* monoclinic Ca5SrS6 (C2/m, monoclinic), holes: HSE06+SOC thermopower at 300 K for a doping level of 1e+18 cm⁻³ 519 uV/K, thermopower at 300 K for a doping level of 1e+19 cm⁻³ 324 uV/K, thermopower at 300 K for a doping level of 1e+20 cm⁻³ 151 uV/K, thermopower at 300 K for a doping level of 1e+21 cm⁻³ 57 uV/K
* wurtzite zinc oxide, electrons: r²SCAN+SOC thermopower at 300 K for a doping level of 1e+18 cm⁻³ -286 uV/K, thermopower at 300 K for a doping level of 1e+19 cm⁻³ -116 uV/K, thermopower at 300 K for a doping level of 1e+20 cm⁻³ -32 uV/K
* NaSbP2S6 (P21), holes: r²SCAN+SOC thermopower at 300 K for a doping level of 1e+18 cm⁻³ 596 uV/K, thermopower at 300 K for a doping level of 1e+19 cm⁻³ 399 uV/K, thermopower at 300 K for a doping level of 1e+20 cm⁻³ 209 uV/K, thermopower at 300 K for a doping level of 1e+21 cm⁻³ 73 uV/K
* orthorhombic Pd3Si (Pnma, orthorhombic), holes: r²SCAN+SOC (remark: The undoped crystal's own electrons and holes change the coefficient by 10 μV/K or more up to 10²¹ per cm³ at 300 K, up to 10²¹ at 600 K and up to 10²¹ at 900 K, and the second set's often at heavier doping and lower temperature too. Those values, of which some even have their sign reversed, hang on the overlap, and on giving electrons and holes the same relaxation time) thermopower at 300 K for a doping level of 1e+18 cm⁻³ -7 uV/K, thermopower at 300 K for a doping level of 1e+19 cm⁻³ -7 uV/K, thermopower at 300 K for a doping level of 1e+20 cm⁻³ -7 uV/K, thermopower at 300 K for a doping level of 1e+21 cm⁻³ 5 uV/K
* rhombohedral W3Y2Ba6O18 (R-3m, rhombohedral), electrons: r²SCAN+SOC thermopower at 300 K for a doping level of 1e+18 cm⁻³ -716 uV/K, thermopower at 300 K for a doping level of 1e+19 cm⁻³ -517 uV/K, thermopower at 300 K for a doping level of 1e+20 cm⁻³ -319 uV/K, thermopower at 300 K for a doping level of 1e+21 cm⁻³ -118 uV/K
* monoclinic Pt2GeO6 (C2/m, monoclinic), holes: HSE06+SOC thermopower at 300 K for a doping level of 1e+18 cm⁻³ 702 uV/K, thermopower at 300 K for a doping level of 1e+19 cm⁻³ 504 uV/K, thermopower at 300 K for a doping level of 1e+20 cm⁻³ 308 uV/K, thermopower at 300 K for a doping level of 1e+21 cm⁻³ 131 uV/K
* alpha-lithium aluminum hydride, holes: HSE06+SOC thermopower at 300 K for a doping level of 1e+18 cm⁻³ 564 uV/K, thermopower at 300 K for a doping level of 1e+19 cm⁻³ 367 uV/K, thermopower at 300 K for a doping level of 1e+20 cm⁻³ 180 uV/K, thermopower at 300 K for a doping level of 1e+21 cm⁻³ 49 uV/K
* monoclinic Ag6Te2Se (C2/m, monoclinic), electrons: r²SCAN+SOC (remark: The undoped crystal's own electrons and holes change the coefficient by 10 μV/K or more up to 10¹⁸ per cm³ at 300 K, up to 10¹⁹ at 600 K and up to 10¹⁹ at 900 K, and the second set's often at heavier doping and lower temperature too. Those values hang on the gap, and on giving electrons and holes the same relaxation time. r2SCAN usually makes a gap too narrow. HSE06 gives these bands a gap of 0.07 eV) thermopower at 300 K for a doping level of 1e+18 cm⁻³ -119 uV/K, thermopower at 300 K for a doping level of 1e+19 cm⁻³ -120 uV/K, thermopower at 300 K for a doping level of 1e+20 cm⁻³ -34 uV/K
* cubic tetracalcium trialuminate (I-43m, cubic), holes: r²SCAN+SOC (remark: The holes are so heavy that they may hop rather than move in bands, which the calculation assumes) thermopower at 300 K for a doping level of 1e+18 cm⁻³ 828 uV/K, thermopower at 300 K for a doping level of 1e+19 cm⁻³ 630 uV/K, thermopower at 300 K for a doping level of 1e+20 cm⁻³ 431 uV/K, thermopower at 300 K for a doping level of 1e+21 cm⁻³ 230 uV/K
* orthorhombic LiYC2N4 (Pbcn, orthorhombic), holes: r²SCAN+SOC thermopower at 300 K for a doping level of 1e+18 cm⁻³ 620 uV/K, thermopower at 300 K for a doping level of 1e+19 cm⁻³ 423 uV/K, thermopower at 300 K for a doping level of 1e+20 cm⁻³ 237 uV/K, thermopower at 300 K for a doping level of 1e+21 cm⁻³ 98 uV/K
* monoclinic ScPdLaSe3 (P21/m, monoclinic), holes: r²SCAN+SOC (remark: The undoped crystal's own electrons and holes change the coefficient by 10 μV/K or more up to 10²⁰ per cm³ at 300 K, up to 10²⁰ at 600 K and up to 10²⁰ at 900 K, and the second set's often at heavier doping and lower temperature too. Those values, of which some even have their sign reversed, hang on the overlap, and on giving electrons and holes the same relaxation time. r2SCAN can close a real gap. HSE06 gives these bands a gap of 0.21 eV) thermopower at 300 K for a doping level of 1e+18 cm⁻³ -18 uV/K, thermopower at 300 K for a doping level of 1e+19 cm⁻³ -5 uV/K, thermopower at 300 K for a doping level of 1e+20 cm⁻³ 72 uV/K
* WMo3Te2S6 (P-6m2), holes: r²SCAN+SOC (remark: The undoped crystal's own electrons and holes change the coefficient by 10 μV/K or more up to 10²⁰ per cm³ at 300 K, up to 10²⁰ at 600 K and up to 10²¹ at 900 K, and the second set's often at heavier doping and lower temperature too. Those values, of which some even have their sign reversed, hang on the overlap, and on giving electrons and holes the same relaxation time. r2SCAN can close a real gap) thermopower at 300 K for a doping level of 1e+18 cm⁻³ 21 uV/K, thermopower at 300 K for a doping level of 1e+19 cm⁻³ 22 uV/K, thermopower at 300 K for a doping level of 1e+20 cm⁻³ 34 uV/K, thermopower at 300 K for a doping level of 1e+21 cm⁻³ 15 uV/K
* orthorhombic Cu2BaS2, electrons: HSE06+SOC thermopower at 300 K for a doping level of 1e+18 cm⁻³ -535 uV/K, thermopower at 300 K for a doping level of 1e+19 cm⁻³ -338 uV/K, thermopower at 300 K for a doping level of 1e+20 cm⁻³ -148 uV/K, thermopower at 300 K for a doping level of 1e+21 cm⁻³ -33 uV/K
* orthorhombic hafnium sulfate (Pnma, orthorhombic), electrons: HSE06+SOC thermopower at 300 K for a doping level of 1e+18 cm⁻³ -646 uV/K, thermopower at 300 K for a doping level of 1e+19 cm⁻³ -448 uV/K, thermopower at 300 K for a doping level of 1e+20 cm⁻³ -252 uV/K, thermopower at 300 K for a doping level of 1e+21 cm⁻³ -77 uV/K
* tetragonal SnZnAg2Te4 (I-4, tetragonal), electrons: r²SCAN+SOC (remark: The undoped crystal's own electrons and holes change the coefficient by 10 μV/K or more up to 10¹⁸ per cm³ at 600 K and up to 10¹⁹ at 900 K, and the second set's often at heavier doping and lower temperature too. Those values hang on the gap, and on giving electrons and holes the same relaxation time. r2SCAN usually makes a gap too narrow. HSE06 gives these bands a gap of 0.69 eV) thermopower at 300 K for a doping level of 1e+18 cm⁻³ -183 uV/K, thermopower at 300 K for a doping level of 1e+19 cm⁻³ -126 uV/K, thermopower at 300 K for a doping level of 1e+20 cm⁻³ -64 uV/K
* monoclinic CuLaSe2 (P21/c, monoclinic), electrons: r²SCAN+SOC thermopower at 300 K for a doping level of 1e+18 cm⁻³ -408 uV/K, thermopower at 300 K for a doping level of 1e+19 cm⁻³ -218 uV/K, thermopower at 300 K for a doping level of 1e+20 cm⁻³ -82 uV/K, thermopower at 300 K for a doping level of 1e+21 cm⁻³ -49 uV/K
* triclinic C10H14CdN4O4 (P-1, triclinic), electrons: r²SCAN+SOC thermopower at 300 K for a doping level of 1e+18 cm⁻³ -691 uV/K, thermopower at 300 K for a doping level of 1e+19 cm⁻³ -493 uV/K, thermopower at 300 K for a doping level of 1e+20 cm⁻³ -294 uV/K, thermopower at 300 K for a doping level of 1e+21 cm⁻³ -98 uV/K
* leiteite (zinc metaarsenite), holes: r²SCAN+SOC thermopower at 300 K for a doping level of 1e+18 cm⁻³ 709 uV/K, thermopower at 300 K for a doping level of 1e+19 cm⁻³ 510 uV/K, thermopower at 300 K for a doping level of 1e+20 cm⁻³ 313 uV/K, thermopower at 300 K for a doping level of 1e+21 cm⁻³ 122 uV/K
* mullite-type Al5O9B, electrons: r²SCAN+SOC thermopower at 300 K for a doping level of 1e+18 cm⁻³ -403 uV/K, thermopower at 300 K for a doping level of 1e+19 cm⁻³ -212 uV/K, thermopower at 300 K for a doping level of 1e+20 cm⁻³ -68 uV/K
* orthorhombic LaSb3O9 (Cmcm, orthorhombic), holes: HSE06+SOC thermopower at 300 K for a doping level of 1e+18 cm⁻³ 637 uV/K, thermopower at 300 K for a doping level of 1e+19 cm⁻³ 439 uV/K, thermopower at 300 K for a doping level of 1e+20 cm⁻³ 243 uV/K, thermopower at 300 K for a doping level of 1e+21 cm⁻³ 65 uV/K
* tetragonal SnSr4Te5 (I4/mmm, tetragonal), holes: HSE06+SOC thermopower at 300 K for a doping level of 1e+18 cm⁻³ 396 uV/K, thermopower at 300 K for a doping level of 1e+19 cm⁻³ 199 uV/K, thermopower at 300 K for a doping level of 1e+20 cm⁻³ 41 uV/K, thermopower at 300 K for a doping level of 1e+21 cm⁻³ 36 uV/K
* orthorhombic bismuth niobate (Pnna, orthorhombic), holes: r²SCAN+SOC thermopower at 300 K for a doping level of 1e+18 cm⁻³ 702 uV/K, thermopower at 300 K for a doping level of 1e+19 cm⁻³ 504 uV/K, thermopower at 300 K for a doping level of 1e+20 cm⁻³ 308 uV/K, thermopower at 300 K for a doping level of 1e+21 cm⁻³ 124 uV/K
* monoclinic TiMg3BaN4 (Cm, monoclinic), electrons: r²SCAN+SOC thermopower at 300 K for a doping level of 1e+18 cm⁻³ -665 uV/K, thermopower at 300 K for a doping level of 1e+19 cm⁻³ -467 uV/K, thermopower at 300 K for a doping level of 1e+20 cm⁻³ -273 uV/K, thermopower at 300 K for a doping level of 1e+21 cm⁻³ -102 uV/K
* monoclinic CdPbOCl2 (P21/c, monoclinic), electrons: r²SCAN+SOC thermopower at 300 K for a doping level of 1e+18 cm⁻³ -578 uV/K, thermopower at 300 K for a doping level of 1e+19 cm⁻³ -382 uV/K, thermopower at 300 K for a doping level of 1e+20 cm⁻³ -205 uV/K, thermopower at 300 K for a doping level of 1e+21 cm⁻³ -76 uV/K
* trigonal potassium nickel(IV) periodate (P312, trigonal), electrons: HSE06+SOC thermopower at 300 K for a doping level of 1e+18 cm⁻³ -743 uV/K, thermopower at 300 K for a doping level of 1e+19 cm⁻³ -545 uV/K, thermopower at 300 K for a doping level of 1e+20 cm⁻³ -348 uV/K, thermopower at 300 K for a doping level of 1e+21 cm⁻³ -160 uV/K
* monoclinic InMgF3 (C2/m, monoclinic), electrons: r²SCAN+SOC thermopower at 300 K for a doping level of 1e+18 cm⁻³ -584 uV/K, thermopower at 300 K for a doping level of 1e+19 cm⁻³ -387 uV/K, thermopower at 300 K for a doping level of 1e+20 cm⁻³ -202 uV/K
* ThO2 (Fm-3m), electrons: HSE06+SOC thermopower at 300 K for a doping level of 1e+18 cm⁻³ -771 uV/K, thermopower at 300 K for a doping level of 1e+19 cm⁻³ -573 uV/K, thermopower at 300 K for a doping level of 1e+20 cm⁻³ -376 uV/K, thermopower at 300 K for a doping level of 1e+21 cm⁻³ -188 uV/K
* SrLaAgSeS2 (Cmcm), electrons: HSE06+SOC thermopower at 300 K for a doping level of 1e+18 cm⁻³ -499 uV/K, thermopower at 300 K for a doping level of 1e+19 cm⁻³ -303 uV/K, thermopower at 300 K for a doping level of 1e+20 cm⁻³ -125 uV/K, thermopower at 300 K for a doping level of 1e+21 cm⁻³ -35 uV/K
* CaGaSbO5 (C2/c), electrons: HSE06+SOC thermopower at 300 K for a doping level of 1e+18 cm⁻³ -362 uV/K, thermopower at 300 K for a doping level of 1e+19 cm⁻³ -175 uV/K, thermopower at 300 K for a doping level of 1e+20 cm⁻³ -51 uV/K
* Pd2As (Cmc21), holes: r²SCAN+SOC (remark: The undoped crystal's own electrons and holes change the coefficient by 10 μV/K or more up to 10²¹ per cm³ at 300 K, up to 10²¹ at 600 K and up to 10²¹ at 900 K, and the second set's often at heavier doping and lower temperature too. Those values, of which some even have their sign reversed, hang on the overlap, and on giving electrons and holes the same relaxation time. r2SCAN can close a real gap. HSE06 gives these bands no gap) thermopower at 300 K for a doping level of 1e+18 cm⁻³ -8 uV/K, thermopower at 300 K for a doping level of 1e+19 cm⁻³ -8 uV/K, thermopower at 300 K for a doping level of 1e+20 cm⁻³ -8 uV/K, thermopower at 300 K for a doping level of 1e+21 cm⁻³ -4 uV/K
* CoP3 (Im-3), holes: HSE06+SOC thermopower at 300 K for a doping level of 1e+18 cm⁻³ 251 uV/K, thermopower at 300 K for a doping level of 1e+19 cm⁻³ 101 uV/K, thermopower at 300 K for a doping level of 1e+20 cm⁻³ 27 uV/K
* orthorhombic ScCuSrTe2S (Cmcm, orthorhombic), electrons: r²SCAN+SOC (remark: The undoped crystal's own electrons and holes change the coefficient by 10 μV/K or more up to 10¹⁸ per cm³ at 600 K and up to 10¹⁹ at 900 K, and the second set's often at heavier doping and lower temperature too. Those values hang on the gap, and on giving electrons and holes the same relaxation time. r2SCAN usually makes a gap too narrow. HSE06 gives these bands a gap of 0.90 eV) thermopower at 300 K for a doping level of 1e+18 cm⁻³ -416 uV/K, thermopower at 300 K for a doping level of 1e+19 cm⁻³ -225 uV/K, thermopower at 300 K for a doping level of 1e+20 cm⁻³ -79 uV/K, thermopower at 300 K for a doping level of 1e+21 cm⁻³ -30 uV/K